r2SCAN meta-GGA predicts that YScAg2 (P4/mmm) has an energy above the convex hull of 25 meV/atom, a cohesion energy of 3.74 eV atom⁻¹, a DOS(E_F) of 0.61 per eV per atom, an unrenormalized Sommerfeld coefficient γ_0 of 5.76 mJ/(mol K²) and a crystal density of 6.62 g/cm^3. r2SCAN meta-GGA predicts that Sc2Zn (P63/mmc, hexagonal) has an energy above the convex hull of 33 meV/atom, a cohesion energy of 3.44 eV atom⁻¹, a DOS(E_F) of 0.28 per eV per atom, an unrenormalized Sommerfeld coefficient γ_0 of 1.98 mJ/(mol K²) and a crystal density of 4.22 g/cm^3.